First-principles data

Formula  Symmetry  Functional  Result
Tm2S3  Ia-3  rVV10  unit cell volume 1994 Å³; number of formula units Z 16
Ca3PrPd2Hg2  P4/mmm  r²SCAN  unit cell volume 195.4 Å³; number of atoms in the cell 8
Ca₅B₃O₉F  Cm, No. 8  SevenNet-l3i5+D3(BJ) (machine-learned potential)  unit cell volume (Z = 2) 455.4 Å³
Cs₅KBi₂  P-6m2, No. 187  SevenNet-0 (machine-learned potential)  unit cell volume 446.2 Å³; number of formula units Z 1; volume per atom 55.77 Å³